Sr3Lu4O9 [R3]
functional: HSE06 hybrid DFT
unit-cell volume (hexagonal axes): 745.1 Å³
number of formula units Z: 3

DyAgPb [P6_3mc, hexagonal]
functional: CHGNet 0.3.0 (machine-learned potential)
unit-cell volume: 150.3 Å³
number of formula units Z: 2

CoNiGeSi [Pmn2_1, orthorhombic]
functional: MACE-MPA-0 (machine-learned potential)
unit-cell volume (Z = 2): 100.5 Å³
volume per atom: 12.56 Å³

Rb2MnBr3Cl [Ama2, orthorhombic]
functional: r²SCAN+U+rVV10
unit-cell volume (28 atoms): 964.9 Å³